Calculated properties

## tetragonal LaAuZnGa$_{2}$ intermetallic (I$\bar{4}$m2)
r²SCAN results
bulk resistivity times mean free path along the axis where the product is largest: 15.5 ×10⁻¹⁶ Ω m²

## monoclinic Sn$_{2}$SCl$_{2}$ (P2$_{1}$/m)
r2SCAN+rVV10 shifted to the HSE06 gap results
theoretical absorption onset relative to the band gap: 0.49 eV
E$_{onset}$ (direct absorption, α = 10/μm): 3.24 eV
linear absorption coefficient (direct transitions, 589 nm): 0.00 per μm
theoretical maximum power conversion efficiency of a 0.5 μm thick solar cell from direct absorption: 9.3 %

## tetragonal calcium nickel palladium arsenide Ca$_{2}$Ni$_{4}$PdAs$_{3}$ (P$\bar{4}$m2)
r²SCAN results
Fermi-level DOS projected onto Ca 3d orbitals (per eV per Ca atom): 0.29
Fermi-level DOS projected onto Ni 3d orbitals (per eV per Ni atom): 0.88
Fermi-level DOS projected onto Pd 4d orbitals (per eV per Pd atom): 0.58
Fermi-level DOS projected onto As 4s orbitals (per eV per As atom): 0.038
Fermi-level DOS projected onto As 4p orbitals (per eV per As atom): 0.50

## triclinic strontium rhodium iridium oxide Sr$_{2}$RhIrO$_{8}$ (P$\bar{1}$)
r²SCAN results
Bader partial charge averaged over Sr sites: 1.67 e
Bader partial charge averaged over Rh sites: 1.75 e
Bader partial charge averaged over Ir sites: 2.43 e
Bader partial charge averaged over O sites: -0.94 e